Simulation summary

| Compound | Space group | System | experiment | Theory | Remark | Result |
|---|---|---|---|---|---|---|
| MnP-type NiSi | Pnma | +2.25% uniaxial strain along [010], other dimensions held | unstrained NiSi (Pnma): band gap = 0 eV (metallic, no gap) | HISS | - | computed E_gap 0.00 eV |
| monoclinic LiY2AgSe4 | P2/m, No. 10 | - | - | DFT (r2SCAN) | - | b-axis electron effective mass 0.53 m_e; electron mass 8° off the ab-plane normal 0.67 m_e; effective mass mn* for electrons 8° away from the a axis 0.85 m_e |
| Cs3Ho3NpS8 | R-3m | - | - | r²SCAN+rVV10 | - | nearest-neighbour Np–S distance 2.71 Å; nearest-neighbour Ho–S distance 2.73 Å; nearest-neighbour Cs–S distance 3.48 Å |
| monoclinic BaTeO4 | P2_1/c, No. 14 | - | - | hybrid DFT (HSE06) | - | computed E_gap 4.23 eV |
| monoclinic VCr2CoAs3 | C2/m, No. 12 | - | - | r²SCAN+rVV10 | the magnetic order is undecided | highest magnetic moment on any atom 3.08 μ_B; magnetic polarization J 0.00 T; magnitude of the spin polarisation P at the Fermi energy 0.00 %; magnetic energy difference ΔE = E_other − EFM (lowest-energy other order) -25 meV per magnetic atom |
| orthorhombic Ba2CaWN4 | Fddd, No. 70 | - | - | r²SCAN shifted to the HSE06 gap | - | static index of refraction (electronic only) 2.38; ion-clamped dielectric constant 5.67; refractive index n (λ = 589 nm) 2.52; long-wavelength birefringence 0.068; birefringence (λ = 589 nm) 0.101; Abbe value 12 |
| monoclinic Ca4Nb2O9 | P2_1/c, No. 14 | Ti_Nb center, Wyckoff position 4e at (0.33, 0.51, 0.16) | - | hybrid DFT (HSE06) | - | trap level Et − Ev (2+/+) 0.90 eV; trap depth Ec − Et (2+/+) 4.05 eV; trap level Et − Ev (+/−) 1.43 eV; trap depth Ec − Et (+/−) 3.52 eV |
| orthorhombic Nb8Fe | Fmmm, No. 69 | - | - | DFT (r2SCAN) | - | logarithmic derivative of the magnetic moment with respect to volume 3.36; hydrostatic bulk modulus 163 GPa |
| Zr0.47Al0.31Hf0.11Y0.11O1.79 glass | - | - | - | r²SCAN+rVV10 | a learned potential made the glass | Born effective charge averaged over Al atoms 2.97 e; Born effective charge averaged over Hf atoms 4.89 e; Born effective charge averaged over O atoms -2.35 e; Born effective charge averaged over Y atoms 3.89 e; Born effective charge averaged over Zr atoms 4.93 e |
| trigonal Sr5Bi2Te2S6 | P-3m1, No. 164 | holes in the valence band | - | HSE06+SOC | - | absolute Seebeck coefficient S(T = 600 K) at doping level N = 1e+18 cm⁻³ 445 μV/K; absolute Seebeck coefficient S(T = 600 K) at doping level N = 1e+19 cm⁻³ 260 μV/K; absolute Seebeck coefficient S(T = 600 K) at doping level N = 1e+20 cm⁻³ 90 μV/K |
| monoclinic Ba3AuO | C2/m, No. 12 | - | - | r²SCAN+rVV10 | - | 400–700 nm absorption cross section per volume of a sphere in water in the small-particle limit 39 μm²/μm³; 700–1350 nm absorption cross section per volume of a sphere in water in the small-particle limit 12 μm²/μm³ |
| TaTe2 | Pnma | - | - | r²SCAN+D4 | - | formation energy -0.41 eV atom⁻¹ |
| orthorhombic CrSbS3 | Pnma, No. 62 | at T = 300 K | - | r²SCAN+rVV10 | - | frequency at 50% cumulative lattice thermal conductivity 70 cm^-1; frequency at 90% cumulative lattice thermal conductivity 176 cm^-1 |
| monoclinic KPbBeBr5 | C2/c, No. 15 | - | - | r²SCAN+rVV10 | - | energy above the ground-state hull 57 meV/atom; atomisation energy per atom 3.20 eV atom⁻¹; crystal density 4.12 g/cm^3; energy of formation including the spin-orbit interaction -1.244 eV atom⁻¹ |
| triclinic MnTa3(PO4)6 | P1, No. 1 | - | - | r²SCAN+U and HSE06 | signs depend on the cell's orientation | e21 coefficient 0.22 C/m²; e22 coefficient -0.15 C/m²; e23 coefficient 0.09 C/m²; e24 coefficient 0.28 C/m²; e25 coefficient -0.06 C/m²; e26 coefficient 0.15 C/m² |
| orthorhombic Ba2BiInS5 | Cmc2_1, No. 36 | - | - | r²SCAN+rVV10 | - | VB1–VB2 splitting 0.24 eV |